DFT results

Ra4BiP3H4 [R3m]; rMS-RPBEl; formation enthalpy -0.57 eV/atom
LaMn$_{2}$Si$_{2}$N [Cmmm, #65]; PBEsol; mean atomic volume 13.9 Å3/atom
Sr4Pd5Zn3 [Pm]; Meep, on r2SCAN; polarization extinction ratio (PER) of the wire grid at 248 nm 11.5 dB; WGP transmittance at 248 nm 36 %
Hg(IO3)2 [P21]; r2SCAN with spin–orbit coupling; SOC-induced valence-band spin splitting 7 meV; spin-splitting parameter α of the valence band 0.09 eV Å; conduction-electron spin splitting 60 meV; conduction-band spin-splitting coefficient α 0.41 eV Å